DFT results

Within LDA, Li2GeO3 (Cmc21) is found to have a total magnetic moment of 0.00 μB/formula unit.

Within r2SCAN+rVV10, CsBa3Cu3P3 (R3m) is found to have a magnetic moment per formula unit of 0.00 μB.

Y2TiN3 (Immm) was studied in r²SCAN, where its total spin moment equals 0.00 μB/formula unit.

RaRhCuH6 (P312) was studied in r²SCAN, where its net magnetic moment equals 0.00 μB/formula unit.

Within r²SCAN, CeCu4Hg (F-43m) is found to have a magnetic moment of 0.00 μB/formula unit.

Mn3Ni4As3 (I-4m2) was studied in r²SCAN, where its total magnetic moment equals 12.17 μB per formula unit.

Within r²SCAN, Li2IrO3 (C2/m) (remark: other calculations of this phase find no net moment) is found to have a total moment μ_tot of 1.00 μB per formula unit.

Within r2SCAN+rVV10, Hg2MnZnS2Se2 (P1) is found to have a magnetic moment of 0.00 μB per formula unit.

LuSi2 (I41/amd) was studied in PBE, where its magnetic moment equals 0.00 μB per formula unit.

Within r2SCAN+rVV10, InGaSe3 (Cc) is found to have a net magnetic moment per f.u. of 0.00 μB.

Within r²SCAN, Tl2Zr3S6 (C2/m) is found to have a magnetic moment per formula unit of 0.00 μB.

VMnFe4Si2 (R-3m) was studied in r²SCAN, where its total spin moment per formula unit equals 4.0 μB.